First-principles data

Mn3Ni5 in Cmmm / r²SCAN (remark: without LO-TO splitting) / highest optical phonon frequency at Γ: 291 cm⁻¹
AlB2-type CrB2 / HSE06 (remark: without LO-TO splitting) / highest optical phonon frequency at Γ: 930 cm⁻¹